First-principles data

CaF2 [Fm-3m] was studied in derived from diffusion Monte Carlo on cohesion (with LDA's fixed nodes) and from the RPA on formation and cohesion (on r²SCAN's orbitals), where its RPA underestimation of the cohesive energy equals 0.24 eV atom⁻¹. orthorhombic MgN2H6Cl2 [Imma] was studied in derived from diffusion Monte Carlo on cohesion (with LDA's fixed nodes) and from the RPA on formation and cohesion (on r²SCAN's orbitals), where its RPA underestimation of the cohesive energy equals 0.14 eV atom⁻¹. cyclododecasulfur (S) was studied in derived from diffusion Monte Carlo on cohesion (with LDA's fixed nodes) and from the RPA on formation and cohesion (on r²SCAN's orbitals), where its RPA underestimation of the cohesive energy equals 0.16 eV atom⁻¹.